Calculated properties

DFT-r2SCAN predicts that the 119Sn Mössbauer spectrum of SnGa2Ca8 (space group C2/m) has an isomer shift against CaSnO3 or SnO2 (Sn) of 1.91 mm/s.
DFT-r2SCAN gives the 119Sn Mössbauer spectrum of Sn2Ga3CuY3 (space group P-62m) an isomer shift against CaSnO3 or SnO2 (Sn) of 1.88 mm/s, a quadrupole splitting (Sn) of 1.40 mm/s, a field gradient Vzz (Sn) of -16.9 ×10²¹ V/m² and a field gradient's asymmetry (Sn) of 0.00.
DFT-r2SCAN predicts that the 119Sn Mössbauer spectrum of Sn2Ga2MgBa (space group P-3m1) has an isomer shift against CaSnO3 or SnO2 (Sn) of 2.12 mm/s, a quadrupole splitting (Sn) of 0.93 mm/s, a field gradient Vzz (Sn) of -11.2 ×10²¹ V/m² and a field gradient's asymmetry (Sn) of 0.00.
r²SCAN+rVV10 gives the 119Sn Mössbauer spectrum of BiSnY2 (space group Cmcm) an isomer shift against CaSnO3 or SnO2 (Sn) of 1.90 mm/s, a quadrupole splitting (Sn) of 1.31 mm/s, a field gradient Vzz (Sn) of -15.1 ×10²¹ V/m² and a field gradient's asymmetry (Sn) of 0.54.
DFT-r2SCAN gives the 119Sn Mössbauer spectrum of SnZnTi4N2 (space group P-6m2) an isomer shift against CaSnO3 or SnO2 (Sn) of 1.98 mm/s, a quadrupole splitting (Sn) of 2.21 mm/s, a field gradient Vzz (Sn) of -26.6 ×10²¹ V/m² and a field gradient's asymmetry (Sn) of 0.00.
DFT-r2SCAN gives the 119Sn Mössbauer spectrum of TbPtSn (space group Pnma) an isomer shift against CaSnO3 or SnO2 (Sn) of 1.60 mm/s, a quadrupole splitting (Sn) of -0.82 mm/s, a field gradient Vzz (Sn) of 9.93 ×10²¹ V/m² and a field gradient's asymmetry (Sn) of 0.07.
DFT-r2SCAN predicts that the 119Sn Mössbauer spectrum of SnPt3Rh4 (space group C2/m) has an isomer shift against CaSnO3 or SnO2 (Sn) of 1.18 mm/s, a quadrupole splitting (Sn) of 0.32 mm/s, a field gradient Vzz (Sn) of -3.85 ×10²¹ V/m² and a field gradient's asymmetry (Sn) of 0.16.
DFT-r2SCAN predicts that the 119Sn Mössbauer spectrum of SnCrF4 (space group C2/c) has an isomer shift against CaSnO3 or SnO2 (Sn) of 4.64 mm/s, a quadrupole splitting (Sn) of 0.21 mm/s, a field gradient Vzz (Sn) of -2.30 ×10²¹ V/m² and a field gradient's asymmetry (Sn) of 0.79.